{"formula": "ML WS2/Td-WTe2", "xc": "r2SCAN+rVV10 with HSE06 band edges", "remark": "this method failed a lab check: a barrier's change between two contacts, against spectra", "n-type Schottky barrier height [eV]": 0.852, "p-type Schottky barrier height [eV]": 1.21}
{"formula": "ZnPd3O6", "sg": "Cmmm", "xc": "r²SCAN", "r²SCAN bandgap excluding SOC [eV]": 0.29}
{"formula": "Pb3Zr2TiO9", "sg": "P3m1", "xc": "r²SCAN", "shear modulus [GPa]": 36.1, "Young modulus [GPa]": 99.0, "Poisson coefficient": 0.37, "D_calc [g cm⁻³]": 7.92, "bulk modulus B [GPa]": 128, "AU": 3.9}
{"formula": "Ba3Ir2Zn7", "sg": "I4/mmm", "xc": "r²SCAN", "average Ba Bader charge [e]": 1.28, "average Ir Bader charge [e]": -1.42, "average Zn Bader charge [e]": -0.14}
{"formula": "RhTe5", "sg": "Cmmm", "xc": "r2SCAN+rVV10", "hyperbolic bandwidth [eV]": 0.42, "average imaginary part of the interband relative permittivity (800–2500 nm)": 49}
{"formula": "TiW", "sg": "Pmmn", "xc": "r²SCAN", "reflectance at a wavelength of 450 nm [%]": 52, "reflectance at a wavelength of 550 nm [%]": 56, "reflectance at a wavelength of 633 nm [%]": 56, "reflectance at a wavelength of 650 nm [%]": 57}
{"formula": "TlBe2(BO3)F2", "sg": "R32", "xc": "r²SCAN", "u_rms of O along c at 298 K [angstrom]": 0.172, "square root of the mean-square displacement (MSD) of O along an axis normal to c at 298 K [angstrom]": 0.064, "u_rms of F along c at 298 K [angstrom]": 0.132, "square root of the mean-square displacement (MSD) of F along an axis normal to c at 298 K [angstrom]": 0.169}
{"formula": "Al4GeS4", "sg": "F-43m", "case": "V_S× defect", "xc": "r²SCAN", "vacancy-induced Δμ_tot [μB]": 0.00}
{"formula": "CaSn2O5", "sg": "P-1", "xc": "r²SCAN", "Fröhlich coupling constant α for electrons": 1.72, "conduction-band polaron binding energy [meV]": 101, "electron polaron effective mass [m_0]": 0.46, "⟨ħω_LO⟩ [meV]": 57}
{"formula": "Fe2NiH", "sg": "P-3m1", "xc": "phonons alone in PBEsol, with the spins held in order, at 300 K", "electron-phonon resistivity ρe-ph at room temperature [μΩ·cm]": 5.33, "electronic mean free path ℓ (300 K, phonon scattering only) [nm]": 28.5}
{"formula": "Al2SiO5 (1 1 1)", "sg": "Cmc2_1", "xc": "r²SCAN", "remark": "may be polar", "surface formation energy [J m⁻²]": 1.66}
{"formula": "La5RhZn4", "sg": "P4/mmm", "xc": "r²SCAN", "absorptive part of the interband relative permittivity at 3 eV": 8.8, "absorptive part of the interband relative permittivity at 5 eV": 7.1}
{"formula": "Sr7Sc6ZrO18 (02-21)", "sg": "R-3", "xc": "r²SCAN", "remark": "may be polar", "surface formation energy [J m⁻²]": 1.17}
{"formula": "Ra2La4CuPtO10", "sg": "Cmmm", "xc": "HSE", "theoretical band-gap energy [eV]": 3.27}
{"formula": "CsRb2Np3S8", "sg": "R3m", "xc": "r2SCAN+rVV10 shifted to the HSE06 gap", "n∞": 2.30, "high-frequency relative permittivity": 5.27, "RI at 589 nm": 2.48, "long-wavelength birefringence": 0.309, "birefringence (λ = 589 nm)": 0.424, "photon energy hν at the 1 per micron onset of direct absorption [eV]": 1.58}
{"formula": "Pb5Se4Te", "sg": "C2/m", "case": "+0.75% [001] uniaxial strain", "xc": "GFN1-xTB (tight binding)", "lowest optical phonon frequency at Γ (imaginary shown as negative) [cm⁻¹]": -53.40}
{"formula": "CsRbTiS3", "sg": "C2/m", "xc": "HSE", "theoretical Eg^dir [eV]": 2.55, "theoretical band gap with SOC [eV]": 2.54}
{"formula": "SrCa2LaCu", "sg": "P4/mmm", "xc": "r²SCAN", "absorptive part of the interband relative permittivity at 0.5 eV": 66, "absorptive part of the interband relative permittivity at 0.75 eV": 31, "absorptive part of the interband relative permittivity at 1 eV": 26, "absorptive part of the interband relative permittivity at 1.25 eV": 25, "absorptive part of the interband relative permittivity at 1.5 eV": 21, "absorptive part of the interband relative permittivity at 2 eV": 9.4}
{"formula": "Zr3Pd4P4", "sg": "Pm", "xc": "HSE", "theoretical band-gap energy [eV]": 0.00}
{"formula": "K2LaYTe4", "sg": "P2/m", "xc": "r2SCAN shifted to the HSE06 gap + SOC", "refractive index at 589 nm normal to the ab plane": 2.58, "refractive index along the b axis at 589 nm": 2.89, "refractive index along the a axis at 589 nm": 2.90}
{"formula": "Sc3PtZn3Si2", "sg": "P-62m", "xc": "r²SCAN", "bulk modulus [GPa]": 113}
{"formula": "trigonal Co2AlSi2(11-20)/cubic GaP(110)", "xc": "r2SCAN+rVV10", "shortest distance across the interface [angstrom]": 2.22, "interface dipole [eV]": 0.31}
{"formula": "BaNi2Ga", "sg": "P6_3/mmc", "xc": "r²SCAN", "λ at the reflectance dip [nm]": 570, "reflectance at the dip minimum [%]": 47}
{"formula": "hexagonal Ni3N(10-11)/cubic CuI(110)", "xc": "r2SCAN+rVV10", "shortest distance across the interface [angstrom]": 2.38, "interface dipole [eV]": -0.0455}
{"formula": "silver thiophosphate", "sg": "Pmn2_1", "case": "-1.2% [010] uniaxial strain", "xc": "r²SCAN", "hole effective mass mh* harmonically averaged over directions [m_0]": 0.881, "E_strain [meV per atom]": 0.210, "stress along the uniaxial loading direction (positive for tension) [GPa]": -0.221}
{"formula": "C15 YRh2(100)/α-Bi2Ti4O11(100)", "xc": "r2SCAN+rVV10", "remark": "this method failed a lab check: work of separation", "work of separation [J m⁻²]": 2.75}
{"formula": "Mg2MnAl3", "sg": "R-3m", "xc": "r²SCAN", "theoretical band-gap energy [eV]": 0.00}
{"formula": "PuBrCl", "sg": "P3m1", "xc": "HSE", "theoretical Eg (one spin channel) [eV]": 5.18}
{"formula": "Sr2PO3N", "sg": "Pnma", "case": "V_Sr defect, 4c site at fractional coordinates (0.16, 0.25, 0.58), growth optimized for forming this defect", "xc": "r2SCAN with HSE06 band edges", "charge-state +2 formation energy (EF at the VB maximum) [eV]": 2.80, "charge-state +1 formation energy (EF at the VB maximum) [eV]": 3.55, "charge-state -1 formation energy (EF at the VB maximum) [eV]": 5.38, "charge-state -2 formation energy (EF at the VB maximum) [eV]": 6.96}
{"formula": "Co3NiAl2", "sg": "Cm", "case": "+1.6% biaxial strain in the (100) plane, other dimensions held", "xc": "r²SCAN", "average distance from each atom to its closest neighbor [angstrom]": 2.493, "smallest first-neighbour distance of nickel [angstrom]": 2.482, "first-shell Ni bond distance (max.) [angstrom]": 2.711}
{"formula": "TiNbPt6", "sg": "P4/mmm", "xc": "r²SCAN", "theoretical band-gap energy [eV]": 0.00}
{"formula": "Yb2Te4O11", "sg": "C2/c", "xc": "r²SCAN", "Te 5p PDOS per atom integrated over occupied states": 1.9, "Te 5p-band center vs. VBM (occupied states) [eV]": -4.38, "O 2p PDOS per atom integrated over occupied states": 5.0, "O 2p-band center vs. VBM (occupied states) [eV]": -2.76}